First-principles data

r²SCAN predicts that the (111) surface plane of HfGaAlSi (No. 119) has a work function of 4.21 eV.

r2SCAN+U predicts that CrSnRuO6 (No. 102) (remark: without LO-TO splitting) has a top optical phonon of 762 cm-1.

GGA-PBEsol predicts that ordered W0.5Mo0.5Ge (No. 187) has an energy of formation of 0.01 eV/atom.

HSE06 predicts that CoAuF5 (No. 15) has a computed least direct gap of 2.13 eV and a computed band gap with spin-orbit coupling of 2.09 eV.